Compound & Symmetry & Theory & Result \\
\hline
monoclinic manganese tetraboride (MnB$_4$) & P2$_1$/c & vdW-DF-cx & isotropic modulus of rigidity 241 GPa; polycrystalline elastic modulus E 561 GPa; ν (polycrystalline) 0.164; elastic stiffness constant C$_{11}$ 529 GPa; elastic stiffness constant C$_{12}$ 90.2 GPa; elastic stiffness constant C$_{13}$ 107 GPa \\
Ag2BeGeS4 & I-4 & r2SCAN & minimum beryllium–sulfur bond distance d$_{min}$ 2.12 Å; minimum germanium–sulfur bond distance d$_{min}$ 2.23 Å; minimum silver–sulfur bond distance d$_{min}$ 2.55 Å \\